Computed values

crystal & space group & system & method & remark & result \\
\hline
monolayer WSe2 on Au(110) & - & - & r²SCAN+rVV10 & - & rigid work of separation 0.740 J m⁻²; vertical separation d$_z$ at the interface 2.612 Å; work function Φ of the contact 4.993 eV; vacuum level shift on adding the 2D layer -0.833 eV \\
CaPa2F11 & Ibam & - & DFT (r2SCAN) & - & computed energy gap E$_g$ in the insulating spin channel 5.81 eV \\
trigonal Ag$_2$GaAlO$_4$ & P$\bar{3}$m1 & silver-on-gallium antisite defect, in equilibrium with the host's decomposition products & r²SCAN with HSE06 band edges & - & defect formation energy at mid-gap 2.24 eV \\
cubic MgIn$_3$O & Pm$\bar{3}$m & at the lattice parameters of MgY$_3$O & hybrid DFT (HSE06) & - & density of states N(E) averaged over approximately E$_F$ ± 0.2 eV 0.316 states/eV per atom \\
orthorhombic La$_2$CoRhGe$_4$ & Amm2 & - & DFT (r2SCAN) & - & d ln μ/d ln V of the magnetic moment μ 7.09; B 95.3 GPa \\
orthorhombic Fr$_2$TlTaO$_4$ & Imm2 & - & r²SCAN+rVV10 shifted to the HSE06 gap & - & n(0) 1.89; high-frequency dielectric constant 3.57; real refractive index (589 nm) 1.93; Δn(λ → ∞) 0.016; birefringence at 589 nm 0.021; reciprocal dispersive power 30 \\
Ga8O5(BO4)(BO3)3 & Cm & - & DFT (r2SCAN) & - & modulus of rigidity (G) 70 GPa; modulus of elasticity 182 GPa \\
hexagonal Li$_2$S(10$\bar{1}$0) surface & P6$_3$/mmc & - & DFT (r2SCAN) & - & valence band maximum below the vacuum level 4.03 eV \\
monoclinic C$_{12}$H$_6$KN$_4$O$_2$S & P2$_1$/m & - & r²SCAN+rVV10 & - & ρ 1.81 g/cc \\
orthorhombic La$_2$RhN$_3$ & Immm & - & DFT (r2SCAN) & - & C$_{11}$ 207 GPa; C$_{12}$ 104 GPa; C$_{13}$ 82.6 GPa; C$_{22}$ 427 GPa; C$_{23}$ 109 GPa; C$_{33}$ 280 GPa \\
HfSeI2 & R3m & - & DFT-PBEsol & doubtful: it relaxed to a cell whose proportions differ from the given one's by over 8% & Θ$_D$ (elastic) 127.0 K \\
tetragonal CaZnLaAg & P4mm & - & DFT-PBEsol & doubtful & Fermi velocity averaged over the Fermi surface 3.350 10⁵ m/s \\
tetragonal TaVMo & P4/nmm & - & DFT (r2SCAN) & - & interband ε$_2$ at 3 eV 20; interband ε$_2$ at 5 eV 15 \\
tetragonal FeNiZn$_2$ & P4/mmm & - & DFT (r2SCAN) & - & interband ε$_2$ at 3 eV 11; interband ε$_2$ at 5 eV 9.2 \\
orthorhombic Ga$_2$TaSbO$_8$ & Cmmm & conduction electrons & r²SCAN+SOC & - & maximum power factor per unit relaxation time (PF/τ) at 300 K 8.1 ×10¹⁰ W/(m K² s); maximum power factor per unit relaxation time (PF/τ) at 600 K 25 ×10¹⁰ W/(m K² s); maximum power factor per unit relaxation time (PF/τ) at 900 K 42 ×10¹⁰ W/(m K² s) \\
CaMgNp2O8 & Cmmm & - & DFT (r2SCAN) & - & ΔH$_f$ -3.12 eV atom⁻¹ \\